Computed values

When Pd4CuAl5 intermetallic [P4/mmm] is calculated with r²SCAN, the reflection dip wavelength λ_dip is 550 nm and the reflectance R(λ_dip) is 37 %.